orthorhombic PtNiFe (space group Amm2) by r2SCAN meta-GGA → elastic constant C44 102 GPa, elastic constant C55 93.6 GPa, elastic constant C66 123 GPa
monoclinic CdCu2GeTe2Se2 (space group C2) by r2SCAN+rVV10 → elastic constant C44 32.5 GPa, elastic constant C55 20.6 GPa, elastic constant C66 33.2 GPa, elastic constant C15 -9.9 GPa, elastic constant C25 0.3 GPa, elastic constant C35 7.9 GPa
hexagonal GaSc4C2Sb (space group P-6m2) by r2SCAN meta-GGA → elastic constant C11 199 GPa, elastic constant C12 66.6 GPa, elastic constant C13 42.3 GPa, elastic constant C33 207 GPa, elastic constant C44 59.7 GPa
orthorhombic SnZnSbAs (space group I212121) by r2SCAN+rVV10 → elastic constant C11 82.5 GPa, elastic constant C12 43.4 GPa, elastic constant C13 42.4 GPa, elastic constant C22 82.3 GPa, elastic constant C23 42.2 GPa, elastic constant C33 84.2 GPa
triclinic C20H30N10P2PtS2 (space group P-1) by r2SCAN+rVV10 → elastic constant C24 1.1 GPa, elastic constant C25 -2.8 GPa, elastic constant C26 -0.1 GPa, elastic constant C34 2.5 GPa, elastic constant C35 -0.5 GPa, elastic constant C36 1.0 GPa
orthorhombic ScAg2F6 (space group Pnnm) by r2SCAN meta-GGA → elastic constant C44 12.2 GPa, elastic constant C55 4.1 GPa, elastic constant C66 10.2 GPa
C15 Co2Zr (space group Fd-3m) by r2SCAN meta-GGA → elastic constant C11 246 GPa, elastic constant C12 124 GPa, elastic constant C44 88.2 GPa [lab value: C11 = 233 GPa]
monoclinic Ir3La4 (space group C2/m) by r2SCAN meta-GGA → elastic constant C46 -3.9 GPa